{"compound": "zircon-type O4VY", "method": "r2SCANh", "net moment per formula unit [μB]": 0.00}
{"compound": "Zr2WCo3", "space_group": "R-3m", "method": "DFT-r2SCAN", "net moment per formula unit [μB]": 0.00}